Computed values

| formula | space group | functional | result |
|---|---|---|---|
| TcBr3 (technetium(III) bromide) | C2/c, no. 15 | r2SCAN+rVV10 | unit-cell volume 825.6 Å³; number of atoms in the cell 32 |
| CoF5Lu | C2/c, no. 15 | DFT (r2SCAN) | unit-cell volume 396.8 Å³; number of formula units Z 4; volume per atom 14.17 Å³ |
| HfSSe | P-3m1, no. 164 | rev-vdW-DF2 | unit-cell volume (Z = 2) 141.5 Å³; volume per atom 23.58 Å³ |
| TmNb2Fe9 | R-3m | DFT (r2SCAN) | unit-cell volume (hexagonal axes) 499.0 Å³; number of atoms in the cell 36; volume per atom 13.86 Å³ |
| NbO7V2 | R-3m, no. 166 | DFT (r2SCAN) | unit-cell volume (hexagonal axes, 30 atoms) 566.1 Å³ |
| fcc copper | - | EAM (force field) | unit-cell volume (4 atoms) 47.19 Å³; volume per atom 11.80 Å³ |
| Ga2P3Tl | I-4m2, no. 119 | PET-OMat-S (machine-learned potential) | unit-cell volume (12 atoms) 278.0 Å³ |
| CuHf4MnP2 | Pm, no. 6 | DFT (r2SCAN) | unit-cell volume 133.4 Å³; number of formula units Z 1 |